Calculated properties

DFT (PBEsol) gives NbV4Rh5 in P4/mmm a formation energy from the elements of -0.38 eV/atom.

hybrid DFT (HSE06) gives a H-on-O substitution (H_{O}) (next to 1 Ti) in orthorhombic Ba3ZrTi2O9 in Amm2, no. 38 (site fraction 1/18) (remark: doubtful: it includes the strain energy of another functional's geometry) a substitution energy of 4.83 eV.

DFT (r2SCAN) gives cubic MgTiIrAl in F-43m, no. 216 an electron effective mass of 0.96 m₀.

HSE06+BSE gives monoclinic Cs2ThI4Br2 in C2/m, no. 12 (remark: doubtful) an E_b^exc of the direct-exciton ground state of 1.275 eV, an optical gap (lowest bright exciton) of 3.009 eV and a refractive index at λ = 589 nm from the Bethe–Salpeter equation of 2.134.

hybrid DFT (HSE06) gives an Al-on-Zn substitution (Al_{Zn}) in orthorhombic ordered Hg0.5Zn0.5S in Pmn21, no. 31 an ε(1+/0) − E_v of 1.48 eV and an E_c − ε(1+/0) of 0.01 eV.

r2SCAN+U gives monoclinic Cs2U3TaO12 in C2/m, no. 12 a nearest-neighbour bond length d(Ta–O) of 1.98 Å, a nearest-neighbour bond length d(U–O) of 2.05 Å and a nearest-neighbour bond length d(Cs–O) of 3.39 Å.

hybrid DFT (HSE06) gives monoclinic Cu8AgPd5In6Sn4 in Pm, no. 6 (remark: doubtful: it includes the strain energy of another functional's geometry) an energy of mixing ΔE_mix (reference states: Cu4Ag3In3Sn2 and Cu4Pd3In3Sn2, both in space group R3m) of -2.844 meV per atom.

r2SCAN+rVV10 predicts that 3R-niobium diselenide has a sliding energy barrier of 1.61 meV/Å^2 and an interlayer sliding barrier (at the harder gap if there are two) of 1.61 meV/Å^2.

HISS predicts that tetragonal YCu2GeP in I4mm, no. 107 (at the lattice parameters of YRu2GeP) has a computed band gap of 0.00 eV.

DFT (r2SCAN) gives rhombohedral Ba3Ho4O9 in R32, no. 155 a shear modulus G of 53.6 GPa, a modulus of elasticity of 139 GPa, a Poisson ratio (ν) of 0.30, a crystal density of 7.52 g/cm³, an inverse volume compressibility of 115 GPa and a Ranganathan–Ostoja-Starzewski anisotropy index of 0.35.

hybrid DFT (HSE06) gives orthorhombic K2Ag2TiTe4 in C222, no. 21 a computed band gap of 1.38 eV.

hybrid DFT (HSE06) predicts that monoclinic GaBi (gallium bismuthide) in P21/m, no. 11 has a computed energy gap including spin-orbit interaction of 0.00 eV.

r2SCAN+rVV10 with HSE06 band edges gives H at an interstitial site (H_{i}) in zincblende magnesium selenide (at the chemical potential limit most favorable to the defect) a formation energy E_f of the defect with charge +1 for a Fermi level at the top of the valence band of 0.29 eV, a formation energy E_f of the defect with charge 0 for a Fermi level at the top of the valence band of 2.71 eV and a formation energy E_f of the defect with charge -1 for a Fermi level at the top of the valence band of 4.28 eV.

r2SCAN + SOC gives holes in monoclinic YSc3S6 in P21/m, no. 11 (remark: The undoped crystal's own electrons and holes change the coefficient by 10 μV/K or more up to 10¹⁸ per cm³ at 900 K, and the second set's often at heavier doping and lower temperature too. Those values hang on the gap, and on giving electrons and holes the same relaxation time. r2SCAN usually makes a gap too narrow. HSE06 gives these bands a gap of 1.55 eV) a Seebeck coefficient at 900 K and a carrier concentration of 1e+18 cm⁻³ of 566 uV/K, a Seebeck coefficient at 900 K and a carrier concentration of 1e+19 cm⁻³ of 407 uV/K, a Seebeck coefficient at 900 K and a carrier concentration of 1e+20 cm⁻³ of 214 uV/K and a Seebeck coefficient at 900 K and a carrier concentration of 1e+21 cm⁻³ of 60 uV/K.

DFT (r2SCAN) gives tetragonal TiRhPdGe in I-4m2, no. 119 an atomic volume of 14.5 Å³/atom.

DFT (r2SCAN) gives tetragonal Pd7AlP2Te2 in I4/mmm, no. 139 a bare conduction-electron plasma energy E_p of 4.88 eV, a smallest principal value of unscreened ħω_p of 1.87 eV, a lowest plasmon energy ħω_pl of 16.40 eV, a plasmonic quality factor −ε_1/ε_2 at 633 nm of 0.44, a percentage of solar radiation absorbed by an opaque slab of 32 % and a visible light transmission (VLT) through a 10 nm film of 19 %.

hybrid DFT (HSE06) predicts that rhombohedral CdZnSn2O6 in R3, no. 146 has a computed band gap of 2.72 eV.

r2SCAN+rVV10 predicts that orthorhombic SrSnOSe in Pnma, no. 62 has an atomic volume of 24.0 Å³/atom.

DFT (r2SCAN) gives Ti3GaC2 in P63/mmc (at 600 K) a median mean free path of heat carriers of 14 nm, a median group velocity of heat-carrying phonons of 3.9 km s⁻¹ and a median phonon scattering time for heat-carrying modes of 3.6 ps.

DFT (r2SCAN) gives Li2SrOs2O7 in I4/mmm an E above hull of 32 meV per atom, a cohesive energy E_c of 5.23 eV/atom, a crystal density of 7.38 g/cm³ and a formation energy with SOC of -1.812 eV/atom.

hybrid DFT (HSE06) gives tetragonal TiTcO4 in I41md, no. 109 a magnetization M of 0.00 μB/atom.

r2SCAN+rVV10 gives triclinic C20H16Br2 in P-1, no. 2 (+0.8% (001) biaxial strain) an E_strained − E_unstrained of 0.052 meV per atom and a mean in-plane normal stress in the tension-positive convention of 0.145 GPa.

r2SCAN+rVV10 gives tetragonal ordered SrTe0.2Se0.8 in I4/m, no. 87 (temp. 300 K) a single-grain lattice thermal conductivity κ_l (a axis, 100 nm grain) of 4.8 W/(m·K), an intragranular κ_lat along the b axis (grain size 100 nm) of 4.8 W/(m·K) and a lattice thermal conductivity κ_L of an individual 100 nm crystallite along the c axis of 5.4 W/(m·K).

DFT (r2SCAN) gives orthorhombic Y3Pt3In2Sn in Amm2, no. 38 a ρ × λ (worst axis) of 44.7 ×10⁻¹⁶ Ω m².